Calculations on an a-Nb2Sr2O7/Si stack with r2SCAN with hybrid band edges (remark: a learned potential made the glass; this method failed its lab check) yield an electron tunneling barrier of 0.936 eV and a hole tunneling barrier of 3.854 eV.